Computed values

With r2SCAN shifted to the HSE06 gap, we obtain for Ca2ThNpN4 (P2/m) a calculated onset above band gap of 0.01 eV, an onset of direct absorption at 10 per μm of 1.88 eV, a direct absorption at 589 nm of 13 per μm and an efficiency of an ideal solar cell 0.5 μm thick by direct absorption of 32.7 %.
With r2SCAN+rVV10 shifted to the HSE06 gap, we obtain for NaSn2IBr4 (C2/m) a refractive index at long wavelengths of 2.43, an electronic permittivity of 5.89, a refractive index at 589 nm of 2.64, a birefringence at long wavelengths of 0.282, a birefringence at 589 nm of 0.412 and a Abbe number of 8.2.
Calculations on MgYAuGa (F-43m) (-1% uniaxial strain along [110]) with DFT (LDA) yield a volume of 19 Å³ per atom.
With DFT (r2SCAN), we obtain for AgScZrS4 (Imma) a distance to the next valence band of 0.00 eV.